Task: estimate the DFT (r2SCAN) result for monoclinic HfZr2TiO8 [Pm] (+3% biaxial strain in (001), no Poisson relaxation).
Answer: lowest ω_opt(Γ) (< 0 if imaginary) -181.6 cm-1, relative permittivity εr (electronic contribution, averaged over directions) 3.189 and direction-averaged n(0) 1.786